Computed values

Q: What does r²SCAN+rVV10 give for Br₆CaRbSb (P312)?
A: The mean Bader basin volume (Rb) is 29.6 Å³, the mean Bader basin volume (Ca) is 13.8 Å³, the mean Bader basin volume (Sb) is 20.5 Å³ and the mean Bader basin volume (Br) is 43.5 Å³.

Q: What does r²SCAN+U give for F₆FeFr (R3̄m)?
A: The mean Bader basin volume (Fr) is 39.7 Å³, the mean Bader basin volume (Fe) is 5.6 Å³ and the mean Bader basin volume (F) is 16.5 Å³.

Task: estimate the DFT-r2SCAN result for Al₂Cs₃H₉ (P6₃/mmc).
Answer: mean Bader basin volume (Cs) 37.8 Å³, mean Bader basin volume (Al) 4.6 Å³ and mean Bader basin volume (H) 13.6 Å³

Q: What does r²SCAN+rVV10 give for Br₆CsIn₂Y (R3)?
A: The mean Bader basin volume (Cs) is 40.1 Å³, the mean Bader basin volume (Y) is 15.1 Å³, the mean Bader basin volume (In) is 34.5 Å³ and the mean Bader basin volume (Br) is 41.6 Å³.

Q: What does DFT-r2SCAN give for C₃Nb₂V₂ (C2/m)?
A: The mean Bader basin volume (Nb) is 12.9 Å³, the mean Bader basin volume (V) is 10.0 Å³ and the mean Bader basin volume (C) is 11.3 Å³.

Q: What does DFT-r2SCAN give for Ru2AsP3 (Pm)?
A: The mean Bader basin volume (Ru) is 14.5 Å³, the mean Bader basin volume (As) is 16.3 Å³ and the mean Bader basin volume (P) is 15.2 Å³.

Q: What does DFT-r2SCAN give for Ag₂S₄ScY (P2/m)?
A: The mean Bader basin volume (Ag) is 18.8 Å³, the mean Bader basin volume (Y) is 14.0 Å³, the mean Bader basin volume (Sc) is 10.4 Å³ and the mean Bader basin volume (S) is 25.5 Å³.

Q: What does DFT-r2SCAN give for AsNi₂Sn (Pmmn)?
A: The mean Bader basin volume (Ni) is 12.3 Å³, the mean Bader basin volume (Sn) is 19.5 Å³ and the mean Bader basin volume (As) is 17.4 Å³.

Q: What does r²SCAN+rVV10 give for I₅Rb₂Sn (Cm)?
A: The mean Bader basin volume (Rb) is 31.5 Å³, the mean Bader basin volume (Sn) is 24.6 Å³ and the mean Bader basin volume (I) is 54.4 Å³.

Task: estimate the DFT-r2SCAN result for CoIrLa₂N (P4/mmm).
Answer: mean Bader basin volume (La) 20.2 Å³, mean Bader basin volume (Co) 15.2 Å³, mean Bader basin volume (Ir) 29.8 Å³ and mean Bader basin volume (N) 11.7 Å³

Task: estimate the DFT-r2SCAN result for O₁₄P₅Pr (P2₁/c).
Answer: mean Bader basin volume (Pr) 16.8 Å³, mean Bader basin volume (P) 2.9 Å³ and mean Bader basin volume (O) 16.2 Å³

Q: What does r²SCAN+rVV10 give for Tc(CO)₃(OH)·H₂O (I4̄)?
A: The mean Bader basin volume (Tc) is 13.0 Å³, the mean Bader basin volume (H) is 2.0 Å³, the mean Bader basin volume (C) is 10.4 Å³ and the mean Bader basin volume (O) is 17.4 Å³.

Q: What does r²SCAN+U+rVV10 give for Bi₂Br₈Mn (C2/m)?
A: The mean Bader basin volume (Bi) is 21.7 Å³, the mean Bader basin volume (Mn) is 12.2 Å³ and the mean Bader basin volume (Br) is 34.3 Å³.

Q: What does DFT-r2SCAN give for CuRhSe₂ (P2₁/m)?
A: The mean Bader basin volume (Cu) is 19.9 Å³, the mean Bader basin volume (Rh) is 15.6 Å³ and the mean Bader basin volume (Se) is 23.8 Å³.

Q: What does DFT-r2SCAN give for PbP2O7 (P21)?
A: The mean Bader basin volume (Pb) is 13.2 Å³, the mean Bader basin volume (P) is 2.8 Å³ and the mean Bader basin volume (O) is 16.5 Å³.

Q: What does DFT-r2SCAN give for AlS₅Y₆ (C2/m)?
A: The mean Bader basin volume (Y) is 15.9 Å³, the mean Bader basin volume (Al) is 32.6 Å³ and the mean Bader basin volume (S) is 27.7 Å³.